{"formula": "tetragonal Ti4CrMoCo2", "sg": "P4/mmm", "xc": "AM05", "net magnetic moment [μB per formula unit]": 0.46}
{"formula": "monoclinic Hf5N2", "sg": "C2/c", "xc": "r²SCAN", "total spin moment per formula unit [μB]": 0.00}
{"formula": "monoclinic Fe3Al8", "sg": "C2/c", "xc": "r²SCAN", "total spin moment per formula unit [μB]": 0.00}
{"formula": "anti-ThCr2Si2-type Er2BiO2", "xc": "r²SCAN", "remark": "other calculations of this phase find no net moment", "total magnetic moment per formula unit [μB]": 5.67}
{"formula": "triclinic Cr5O9", "sg": "P-1", "xc": "r2SCAN+U", "total spin moment [μB/formula unit]": 12.00}
{"formula": "tetragonal Ti2GeO5", "sg": "P4/nmm", "xc": "r2SCAN+U", "total magnetic moment [μB per formula unit]": 0.00}
{"formula": "tetragonal Na2ZnSnS4", "xc": "HSE06", "total magnetic moment per formula unit [μB]": 0.00}
{"formula": "orthorhombic NaBaGe", "sg": "Cmcm", "xc": "r²SCAN", "total spin moment [μB/formula unit]": 0.00}
{"formula": "MnCo2In3", "sg": "P4/mmm", "xc": "HSEsol", "remark": "another spin order may be lower", "net magnetic moment [μB per formula unit]": 7.17}
{"formula": "Cr2InGaO6", "sg": "Pm", "xc": "r²SCAN", "remark": "another spin order may be lower", "net magnetic moment [μB per formula unit]": 6.0}
{"formula": "orthorhombic BaEu2ZnO5", "sg": "Pnma", "xc": "HSEsol", "remark": "in its own antiferromagnetic order", "total magnetic moment [μB/formula unit]": 0.00}
{"formula": "trigonal Fe2NiH", "sg": "P-3m1", "xc": "r²SCAN", "net moment per formula unit [μB]": 6.18}
{"formula": "pyrite-type PtP2", "xc": "r²SCAN", "magnetic moment [μB/formula unit]": 0.00}
{"formula": "monoclinic Ag2CdSiTe3Se", "sg": "Cm", "xc": "r2SCAN+rVV10", "total magnetic moment [μB/formula unit]": 0.00}
{"formula": "tetragonal Ti4In3B2", "sg": "P4/mmm", "xc": "r²SCAN", "remark": "the magnetic order is undecided", "total spin moment [μB/formula unit]": 1.66}
{"formula": "Li2CaAu3", "sg": "P63/mmc", "xc": "r²SCAN", "magnetic moment [μB per formula unit]": 0.00}